DD-r2SCANH with spin-orbit coupling gives Ba2HP (R-3m) a theoretical electronic band gap of 2.29 eV. HSE06 predicts that BaFeH7K (P-42_1m) has a theoretical electronic band gap of 3.65 eV. r2SCAN+rVV10 predicts that SnPo (Fm-3m) has a theoretical electronic band gap of 0.00 eV. r2SCAN gives As12IrRu3 (R-3) a theoretical electronic band gap of 0.00 eV. G0W0 with spin-orbit coupling gives MgNa5SbSn (R3m) a theoretical electronic band gap of 0.51 eV. HSE06 gives CaCu4S4Sr (P-3m1) a theoretical electronic band gap of 2.31 eV. HSE06 gives Bi2O3Se2Sr2 (C2) a theoretical electronic band gap of 2.18 eV. r2SCAN gives AlReW (P4mm) a theoretical electronic band gap of 0.00 eV.